Crystal & Symmetry & System & Method & Remark & Result \\
\hline
cubic LaPb$_3$ & Pm$\bar{3}$m & - & r²SCAN+D3(BJ) & doubtful & mean Fermi velocity ⟨v$_F$⟩ 5.516 10⁵ m/s \\
LiPt & P-6m2 & - & PBE+SOC & - & mean Fermi velocity ⟨v$_F$⟩ 8.051 10⁵ m/s \\
hexagonal RhAl & P6$_3$/mmc & - & WC & doubtful & mean Fermi velocity ⟨v$_F$⟩ 5.110 10⁵ m/s \\
AgCuIn2 & P3m1 & - & r2SCAN meta-GGA & doubtful & mean Fermi velocity ⟨v$_F$⟩ 9.822 10⁵ m/s \\
hexagonal close-packed Lu & - & under 8 GPa & DFT (PBEsol) & doubtful & mean Fermi velocity ⟨v$_F$⟩ 3.252 10⁵ m/s \\
D022 VAl$_3$ & - & - & DFT (PBEsol) & - & mean Fermi velocity ⟨v$_F$⟩ 2.203 10⁵ m/s \\
AuCu3-type YIn3 & Pm-3m & -4.5% biaxial strain in the (001) plane & DFT (PBEsol) & doubtful & mean Fermi velocity ⟨v$_F$⟩ 6.445 10⁵ m/s \\
tetragonal PtFe$_3$ & P4/mmm & - & DFT (PBEsol) & doubtful & mean Fermi velocity ⟨v$_F$⟩ 2.543 10⁵ m/s \\
CsCl-type IrAl & - & - & r2SCAN meta-GGA & - & mean Fermi velocity ⟨v$_F$⟩ 4.228 10⁵ m/s; direction-averaged ω$_p$ 4.330 eV; directionally averaged resistivity–mean free path product 24.37 10⁻¹⁶ Ω m² \\
cubic LuIn$_3$ & Pm$\bar{3}$m & - & WC & doubtful & mean Fermi velocity ⟨v$_F$⟩ 7.317 10⁵ m/s \\